When Rb2NiCo2S4 [Fmmm] is calculated with r²SCAN, the largest sphere-integrated spin magnetic moment is 1.01 Bohr magnetons and the total energy of the lowest non-AM ordering minus that of the lowest AM ordering is -36 meV per magnetic atom.
When Rb2UTe3O12 [R-3m] is calculated with r²SCAN, the largest sphere-integrated spin magnetic moment is 0.94 Bohr magnetons.
When La2MnTiS6 [P21/c, monoclinic] is calculated with r²SCAN, the largest sphere-integrated spin magnetic moment is 4.19 Bohr magnetons and the total energy of the lowest non-AM ordering minus that of the lowest AM ordering is -9.1 meV per magnetic atom.
When Co3(P2O7)2 [P21/c, monoclinic] is calculated with r2SCAN+U, the largest sphere-integrated spin magnetic moment is 3.04 Bohr magnetons, the avg. spin splitting (VBM − 1 eV to VBM) is 0.012 eV, the average spin splitting within 1 eV above the conduction band minimum is 0.003 eV and the total energy of the lowest non-AM ordering minus that of the lowest AM ordering is 4.1 meV per magnetic atom.
When MnNi5Zn2 [I4/mmm] is calculated with r²SCAN, the largest sphere-integrated spin magnetic moment is 3.56 Bohr magnetons.
We ran r2SCAN+U on Cu3(SeO3)2Cl2 [P-1, triclinic] and found that its largest sphere-integrated spin magnetic moment is 0.71 Bohr magnetons.
We ran r2SCAN+U on V2O3F3 [P1, triclinic] and found that its largest sphere-integrated spin magnetic moment is 0.75 Bohr magnetons.
We ran r²SCAN on CrNiPt6 [P4/mmm, tetragonal] and found that its largest sphere-integrated spin magnetic moment is 3.14 Bohr magnetons.
When Fe4Al3 [I4/mmm, tetragonal] is calculated with r²SCAN, the largest sphere-integrated spin magnetic moment is 2.69 Bohr magnetons.
We ran r²SCAN on LiAgNp2O2Te2 [P-4m2, tetragonal] and found that its largest sphere-integrated spin magnetic moment is 3.37 Bohr magnetons.
When FeIr [Pm-3m] is calculated with r²SCAN, the largest sphere-integrated spin magnetic moment is 3.35 Bohr magnetons.
We ran r2SCAN+U on KCoO2 [I-42d, tetragonal] and found that its largest sphere-integrated spin magnetic moment is 2.74 Bohr magnetons, its avg. spin splitting (VBM − 1 eV to VBM) is 0.014 eV, its average spin splitting within 1 eV above the conduction band minimum is 0.003 eV and its total energy of the lowest non-AM ordering minus that of the lowest AM ordering is 62 meV per magnetic atom.